## tetragonal GaCr2O6 (P4_2/mnm)
r2SCAN+U results
conventional cell volume: 172.8 Å³
number of atoms in the cell: 18
volume per atom: 9.600 Å³

## tetragonal Mn5FeCo4 (P4/mmm)
PET-OMat-S (machine-learned potential) results
unit cell volume: 114.4 Å³
number of atoms in the cell: 10